Simulation summary

formula	symmetry	method	band centre from the valence band top (filled shells, Np 5f) [eV]	electrons per atom (filled shells, Se 4p)	band centre from the valence band top (filled shells, Se 4p) [eV]
Cs2Hg2NpSe5	P2/c, monoclinic	r2SCAN+rVV10	-0.78	4.8	-1.72